DFT results

Within r2SCAN + spin-orbit coupling, MgCrRh$_4$In$_2$ (P4/mmm) is found to have an orbital magnetic moment of rhodium with spins along c of 0.011 μB and an orbital moment per Rh atom (M ∥ a) of 0.006 μB.